Computed values

According to r²SCAN, Cu2TaGe (space group No. 123) has a N(EF) with SOC of 0.33 per eV per atom.
According to r²SCAN, SrCa4Al5Sn (space group No. 187) has a N(EF) with SOC of 0.37 per eV per atom.